First-principles data

In₂AlGaB₂P₆ (No. 1) was studied in r²SCAN+rVV10, where its unit cell volume equals 221.6 Å³, its number of formula units Z equals 1 and its volume per atom equals 18.47 Å³. MnFeAgAl₃ (No. 139) was studied in HSE06 (remark: doubtful), where its unit cell volume (24 atoms) equals 353.4 Å³. BAs (No. 194) was studied in GFN1-xTB (tight binding), where its unit cell volume (4 atoms) equals 68.47 Å³. Within SevenNet-0 (machine-learned potential), Hf₃TiMn₃Ir (No. 47) is found to have a unit cell volume (8 atoms) of 124.3 Å³ and a volume per atom of 15.53 Å³. Within vdW-DF2, SrSn₄Se₅ (No. 71) is found to have a unit cell volume (Z = 2) of 632.3 Å³. Within r²SCAN+D3(BJ), W₄Se₃Te₅ (No. 6) is found to have a unit cell volume of 288.5 Å³ and a number of formula units Z of 1. Sc4Si (Cmcm) was studied in r2SCAN, where its unit cell volume equals 455.0 Å³ and its number of atoms in the cell equals 20. BaMg₂Ga₂N₄ (No. 83) was studied in HSE06, where its unit cell volume (Z = 2) equals 239.2 Å³ and its volume per atom equals 13.29 Å³. Within r2SCAN, SrThAs₂ (No. 141) is found to have a unit cell volume of 469.0 Å³ and a number of atoms in the cell of 16. Within r2SCAN, LaCuAuAg (No. 160) is found to have a unit cell volume (hexagonal axes, Z = 3) of 260.8 Å³. NbCo₃Si₄ (No. 146) was studied in r2SCAN, where its unit cell volume (hexagonal axes, Z = 3) equals 292.6 Å³ and its volume per atom equals 12.19 Å³. SrCaIr₂Al₆ (No. 38) was studied in r2SCAN, where its unit cell volume equals 401.5 Å³ and its number of formula units Z equals 2. Sc₂InN (No. 166) was studied in GAM, where its unit cell volume (hexagonal axes, Z = 3) equals 212.2 Å³. Within PBE, Pd2GeSi (Pmc21) is found to have a unit cell volume of 126.7 Å³ and a number of atoms in the cell of 8. Within HSE06+D3(BJ), ZrSe (No. 129) is found to have a unit cell volume (Z = 2) of 75.76 Å³. Within LDA, YHBr2 (P63/mmc) is found to have a unit cell volume of 165.4 Å³ and a number of formula units Z of 2. Within r²SCAN-L, CsCdCl₃ (No. 194) is found to have a unit cell volume (10 atoms) of 298.9 Å³. TlLaAsCl (No. 160) was studied in PET-OMAD-S (machine-learned potential), where its unit cell volume (hexagonal axes, Z = 3) equals 372.1 Å³ and its volume per atom equals 31.01 Å³. ScSr₂VO₆ (No. 123) was studied in PBEsol, where its unit cell volume (Z = 1) equals 122.0 Å³ and its volume per atom equals 12.20 Å³. Ti₂SbP (No. 194) was studied in PBEsol, where its unit cell volume equals 139.7 Å³, its number of formula units Z equals 2 and its volume per atom equals 17.46 Å³. Ge2SSe (Pmn21) was studied in LDA, where its unit cell volume (8 atoms) equals 161.0 Å³. Within r²SCAN+rVV10, Tl2MnSnTe4 (I-42m) is found to have a unit cell volume of 513.0 Å³, a number of formula units Z of 2 and a volume per atom of 32.06 Å³. Within r2SCAN, Ta₁₂Sn₃Bi (No. 47) is found to have a unit cell volume (16 atoms) of 298.9 Å³. Within r2SCAN, BaCeN₂ (No. 194) is found to have a unit cell volume (Z = 2) of 147.4 Å³.